Calculated properties

r2SCAN meta-GGA predicts that NbLi$_5$O$_5$ (space group #15) (for T = 300 K) has a phononic part of the thermal conductivity of 3.7 W m⁻¹ K⁻¹, a lattice thermal conductivity κ$_l$ in the absence of isotopic disorder of 3.7 W m⁻¹ K⁻¹, a phonon thermal conductivity κ$_{ph}$ in grains of size 100 nm of 3.0 W m⁻¹ K⁻¹, a thermal diffusivity of the lattice of 1.3 mm²/s, a volumetric heat capacity at constant volume of 2.96 MJ/(m³ K) and an anharmonic phonon linewidth as a percentage of phonon frequency (weighted by heat capacity) of 4.5.